| formula | space group | method | remark | mh* (harmonic average over directions) [m₀] |
|---|---|---|---|---|
| NaAgGa2S4 | I-42m, No. 121 | r2SCAN+D3(BJ) | doubtful | 1.091 |